{"compound": "tetragonal Ni2WTa3N", "space_group": "I41/amd", "method": "r2SCAN meta-GGA", "total spin moment [μB/formula unit]": 0.00}
{"compound": "trigonal Ti17N18", "space_group": "P3m1", "method": "r2SCAN+rVV10", "total spin moment [μB/formula unit]": 0.00}
{"compound": "orthorhombic V2P", "space_group": "Pnma", "method": "r2SCAN meta-GGA", "total spin moment [μB/formula unit]": 0.00}
{"compound": "RaCu(PO4)F", "space_group": "P212121", "method": "r2SCAN+U", "remark": "the magnetic order is undecided", "total spin moment [μB/formula unit]": 1.00}
{"compound": "monoclinic ThBi2O4F2", "space_group": "C2/m", "method": "r2SCAN meta-GGA", "total spin moment [μB/formula unit]": 0.00}
{"compound": "orthorhombic CoBaO2", "space_group": "Cmcm", "method": "r2SCAN meta-GGA", "remark": "other calculations of this phase find no net moment", "total spin moment [μB/formula unit]": 1.00}
{"compound": "monoclinic HfRbCsO3", "space_group": "C2/c", "method": "r2SCAN meta-GGA", "total spin moment [μB/formula unit]": 0.00}
{"compound": "orthorhombic WVO5", "space_group": "Amm2", "method": "r2SCAN meta-GGA", "remark": "another spin order may be lower", "total spin moment [μB/formula unit]": 0.88}
{"compound": "rhombohedral AlPtCoMn", "space_group": "R-3m", "method": "r2SCAN meta-GGA", "total spin moment [μB/formula unit]": 5.02}
{"compound": "monoclinic Pt3LaS4", "space_group": "C2/m", "method": "r2SCAN+rVV10", "total spin moment [μB/formula unit]": 0.00}
{"compound": "cubic NiCo2Si", "space_group": "F-43m", "method": "r2SCAN meta-GGA", "total spin moment [μB/formula unit]": 3.57}
{"compound": "Ti4Fe2O", "space_group": "Fd-3m", "method": "HSE06 hybrid DFT", "total spin moment [μB/formula unit]": 1.38}
{"compound": "monoclinic Zn3Ni4Zr2", "space_group": "C2/m", "method": "r2SCAN meta-GGA", "total spin moment [μB/formula unit]": 0.00}
{"compound": "orthorhombic PuSi", "space_group": "Pnma", "method": "HSE06 hybrid DFT", "total spin moment [μB/formula unit]": 5.88}
{"compound": "hexagonal Co3MnNb2", "space_group": "P63/mmc", "method": "DFT (PBEsol)", "remark": "other calculations of this phase find no net moment", "total spin moment [μB/formula unit]": 1.55}
{"compound": "MgCu2", "space_group": "P63/mmc", "method": "r2SCAN meta-GGA", "total spin moment [μB/formula unit]": 0.00}
{"compound": "tetragonal Cu5Co2La4Si8", "space_group": "P-42m", "method": "r2SCAN meta-GGA", "total spin moment [μB/formula unit]": 0.17}
{"compound": "Sr2O(CN2)", "space_group": "Ibam", "method": "rev-vdW-DF2", "total spin moment [μB/formula unit]": 0.00}
{"compound": "monoclinic Bi2Ni3Se2", "space_group": "C2/m", "method": "r2SCAN meta-GGA", "total spin moment [μB/formula unit]": 0.00}
{"compound": "double perovskite MnNiY2O6", "method": "r2SCAN+U", "total spin moment [μB/formula unit]": 5.0}
{"compound": "tetragonal MoTi4SiB2", "space_group": "I4/mcm", "method": "r2SCAN meta-GGA", "total spin moment [μB/formula unit]": 0.00}
{"compound": "hexagonal GeAs", "space_group": "P63/m", "method": "r2SCAN meta-GGA", "total spin moment [μB/formula unit]": 0.00}
{"compound": "monoclinic Ti2Li3O5", "space_group": "Cm", "method": "r2SCAN+U", "remark": "the magnetic order is undecided", "total spin moment [μB/formula unit]": 0.00}
{"compound": "orthorhombic Be12Ta3C10", "space_group": "Pmm2", "method": "r2SCAN meta-GGA", "total spin moment [μB/formula unit]": 0.00}